First-principles data

When Tl2AsF5 (I4mm) is calculated with PET-MAD-S 1.6 (machine-learned potential) (remark: without LO-TO splitting), the ω$_{max}$(Γ) is 608 cm^-1. We ran r²SCAN on In5 Ni1 Y3 (P$\bar{6}$2m) and found that its intensity reflection coefficient at 450 nm is 51 %, its intensity reflection coefficient at 550 nm is 49 %, its intensity reflection coefficient at 633 nm is 49 % and its intensity reflection coefficient at 650 nm is 52 %. When La3 Rh4 Si4 (I$\bar{4}$3m) is calculated with r²SCAN, the Bader volume averaged over La sites is 21.9 Å³, the Bader volume averaged over Rh sites is 20.6 Å³ and the Bader volume averaged over Si sites is 16.9 Å³. We ran r2SCAN+rVV10 with HSE06 band edges on $\mathrm{N_{Te}}$ in Ba2 O1 Te1 (P4/nmm) and found that its no. of unpaired electrons for defect charge +1 is 2, its no. of unpaired electrons for defect charge 0 is 1 and its no. of unpaired electrons for defect charge -1 is 0.00.